Computed values

| crystal | symmetry | case | theory | remark | result |
|---|---|---|---|---|---|
| tetragonal zinc carbodiimide | No. 122 | - | DFT (r2SCAN) | - | strongest infrared line 2088 cm-1; strongest infrared line's intensity 2947 km/mol; total infrared intensity 4229 km/mol; highest polar longitudinal frequency 2233 cm-1 |
| monoclinic Ti-Nb-Al-Ru compound Ti₃Nb₂AlRu₆ | No. 12 | - | PET-OMat-S (machine-learned potential) | - | volume 15.0 Å³ per atom |
| tetragonal Tb₂CdGe₂ (terbium cadmium germanide) | No. 127 | - | DFT (r2SCAN) | - | volume 22.4 Å³ per atom |
| V3GaC | Cmcm | - | r2SCAN+SOC | - | density of states within about 0.2 eV of the Fermi level 0.576 states/eV per atom |
| orthorhombic indium oxide bromide | No. 59 | holes in the valence band | HSE06 with spin–orbit coupling | - | highest power factor over relaxation time (300 K) 17 ×10¹⁰ W/(m K² s); highest power factor over relaxation time (600 K) 44 ×10¹⁰ W/(m K² s); highest power factor over relaxation time (900 K) 61 ×10¹⁰ W/(m K² s) |
| BeAs2 | P21/c | - | r2SCAN with spin–orbit coupling | The undoped crystal's own electrons and holes change the coefficient by 10 μV/K or more up to 10¹⁸ per cm³ at 900 K, and the second set's often at heavier doping and lower temperature too. Those values hang on the gap, and on giving electrons and holes the same relaxation time. r2SCAN usually makes a gap too narrow. HSE06 gives these bands a gap of 1.40 eV | undoped carriers of each sign (600 K) 6.2e+15 per cm³; undoped carriers of each sign (900 K) 3e+17 per cm³ |
| tetragonal Ca-Y-Sc compound Ca₂YSc | No. 99 | - | DFT (r2SCAN) | - | absorption of a small sphere in water (400 to 700 nm) 42 μm²/μm³; absorption of a small sphere in water (700 to 1350 nm) 5.6 μm²/μm³ |
| monoclinic Mo₂O₂(PO₄)(P₂O₇) | No. 14 | - | r2SCAN+U | - | electron mass (along c) 2.3 m_e |
| monoclinic Pd₈Si₂P | No. 12 | - | DFT (r2SCAN) | - | interband ε2 (0.5 eV) 40; interband ε2 (0.75 eV) 27; interband ε2 (1 eV) 24; interband ε2 (1.25 eV) 22; interband ε2 (1.5 eV) 21; interband ε2 (2 eV) 19 |
| SrYAuSe3 | Cmcm | - | PET-OMAD-S (machine-learned potential) | - | shear modulus (Hill average) 17.50 GPa; Young's modulus (Hill average) 47.01 GPa; Poisson's ratio (Hill average) 0.343; longitudinal speed of sound in a polycrystal 3.257 km/s; transverse speed of sound in a polycrystal 1.591 km/s; elastic Debye temperature 183.3 K |
| non-crystalline Al₂O₃–SiO₂–Y₂O₃ (40 mol% Al₂O₃, 40 mol% SiO₂, 20 mol% Y₂O₃) | - | - | r2SCAN+rVV10 | a learned potential made the glass | density 3.458 g/cm³; Young's modulus 102.418 GPa; mean coordination of the cations 4.786; mean bond length 1.937 Å; formation energy -3.306 eV/atom |
| trigonal Cs₃NaW₂O₈ (cesium sodium tungsten oxide) | No. 164 | - | DFT (r2SCAN) | - | mean electron mass 5.40 electron masses |
| M-type lutetium orthotantalate | No. 15 | - | DFT (r2SCAN) | - | electron density of states mass 3.7 m_e; effective density of conduction states at 300 K 1.8e+20 per cm³; distance to the next conduction band 0.07 eV; hole mass 2.4 m_e; hole density of states mass 3.0 m_e; effective density of valence states at 300 K 1.3e+20 per cm³ |
| cubic U₃Ni₃Sb₄ (uranium nickel antimonide) | No. 220 | - | DFT (r2SCAN) | - | magnetisation 0.33 T |
| MnFeSi2 | P21 | - | Meep, on r2SCAN | - | contrast of the mask's dense lines 97.7 %; mask's difference in best focus between two pitches 6.0 nm |
| NiNb3(PO4)6 | P1 | - | hybrid DFT (HSE06) | - | computed band gap 2.06 eV |
| delafossite CuCoO₂ | - | gap: HSE06 | Meep, on r2SCAN+U with the gap of HSE06 | - | mask's difference in best focus between two pitches 6.6 nm; contrast of the mask's dense lines 96.7 % |
| trigonal lutetium oxyselenide | No. 164 | (112̄0) facet, 7.4 Å thick | TM | - | surface electron affinity 2.65 eV |
| orthorhombic LaZn₃Ge (lanthanum zinc germanide) | No. 63 | - | DFT (r2SCAN) | - | electrons per atom (filled shells, La 5d) 2.7; band centre from the Fermi level (filled shells, La 5d) -2.33 eV; electrons per atom (filled shells, La 4f) 0.2; band centre from the Fermi level (filled shells, La 4f) -1.68 eV; electrons per atom (filled shells, Zn 3d) 9.9; band centre from the Fermi level (filled shells, Zn 3d) -7.58 eV |
| orthorhombic Sc₆TeSe | No. 38 | - | hybrid DFT (HSE06) | - | density of states within about 0.4 eV of the Fermi level 0.742 states/eV per atom; shear modulus (Hill average) 36.51 GPa; Young's modulus (Hill average) 93.67 GPa; highest zone-centre vibration of the computed cell 255.7 cm⁻¹; Poisson's ratio (Hill average) 0.283; longitudinal speed of sound in a polycrystal 5.234 km/s |
| triclinic manganese fluorotitanate | No. 2 | biaxial ε∥ = -3%, (010) plane | hybrid DFT (HSE06) | - | computed band gap 3.38 eV |
| Sr4IrAg3 | R-3m | - | r2SCAN-L | - | energy of formation -0.22 eV per atom |
| tetragonal Ca-Mn-Sn compound CaMn₂Sn₂ | No. 139 | - | DFT (r2SCAN) | - | volume 23.7 Å³ per atom |
| tetragonal La₂FeNi₃As₄ (lanthanum iron nickel arsenide) | No. 115 | - | DFT (r2SCAN) | metallic, and in good metals electrons carry most of the heat | bulk over shear modulus 1.99; longitudinal sound speed 4.96 km/s; transverse sound speed 2.72 km/s; mean sound speed 3.03 km/s; Debye temperature 349 K; minimum lattice thermal conductivity 0.87 W/(m K) |